DFT results

compound & space group & theory & remark & total magnetic moment [μB per formula unit] \\
\hline
hexagonal In4Ni2Sc3H & P-6 & r2SCAN & - & 0.00 \\
ferroelectric NbLiO3 & R3c & r2SCAN & - & 0.00 \\
BaMn2Sb2 & I4/mmm & optB88-vdW & in its own antiferromagnetic order & 0.00 \\
rhombohedral Cd3MgGe2Te3Se3 & R3m & r²SCAN+rVV10 & - & 0.00 \\
rhombohedral RhKF6 & R-3 & r2SCAN & other calculations of this phase find no net moment & 2.0 \\
tetragonal Cd2K2Te3 & P4_12_12 & r²SCAN+rVV10 & - & 0.00 \\
SmCo2Ge2 & I4/mmm & PBE & 4f moments left out & 0.00 \\
tetragonal Pd2SrSi2 & I4/mmm & r2SCAN & - & 0.00 \\
Ni2Rh2O5 & C2/m & r²SCAN+U & - & 0.00 \\
PaAl4 & Imma & r2SCAN & - & 0.00 \\
tetragonal Sn2Co3Ti2 & P-4m2 & r2SCAN & the magnetic order is undecided & 2.01 \\
tetragonal Pd9Fe2Ti & P4/mmm & r2SCAN & - & 9.08 \\